PET-OMat-S (machine-learned potential) predicts that tetragonal silver thiogallate has a volume of the unit cell (16 atoms) of 353.8 Å³.
PET-OMat-S (machine-learned potential) predicts that MgHg2ZnTe4 [#115] has a cell volume (8 atoms) of 274.7 Å³.
DFT-LDA predicts that indium(III) phosphate (InPO4) [#141] has a unit-cell volume of 257.2 Å³, a number of formula units Z of 4 and a volume per atom of 10.72 Å³.
DFT (PBEsol) predicts that Li2InGaTe4 [#82] has a unit cell volume (16 atoms) of 493.5 Å³.
DFT (PBE) gives KO3Cl [#62] a cell volume V of 374.5 Å³ and a number of formula units Z of 4.
HSE06 hybrid DFT gives In2AlP3 [#44] a unit-cell volume of 285.4 Å³, a number of atoms in the cell of 12 and a volume per atom of 23.78 Å³.
GFN1-xTB (tight binding) predicts that InGaAlP3 [P3m1] has a unit cell volume of 138.6 Å³ and a number of formula units Z of 1.
HSE06 hybrid DFT predicts that InAl2AsSb2 [Cm] has a unit cell volume of 347.4 Å³ and a number of formula units Z of 2.
r2SCAN meta-GGA gives In2Ga2As3Sb [#156] a cell volume V (8 atoms) of 217.5 Å³.
MACE-MPA-0 (machine-learned potential) gives Ba2Al2O5 [Immm] a unit cell volume of 419.3 Å³ and a number of atoms in the cell of 18.
r2SCAN meta-GGA predicts that RuAl3 [I4/mmm] has a volume of the conventional unit cell (8 atoms) of 113.3 Å³ and a volume per atom of 14.16 Å³.
r2SCAN+rVV10 predicts that Ag2HgGeSe3S [#8] has a unit cell volume (Z = 2) of 399.2 Å³.
r2SCAN meta-GGA predicts that TiCuAu [#44] has a volume of the unit cell of 90.36 Å³ and a number of formula units Z of 2.
SevenNet-0 (machine-learned potential) predicts that Au2In3Sn2 [#107] has a cell volume of 343.5 Å³ and a number of formula units Z of 2.
DFT (PBE) gives Sc12Ni3Zn4 [#146] a cell volume V (hexagonal axes) of 1142 Å³ and a number of atoms in the cell of 57.
r2SCAN meta-GGA gives Cu3Ru4O12 [#204] a cell volume (38 atoms) of 395.6 Å³.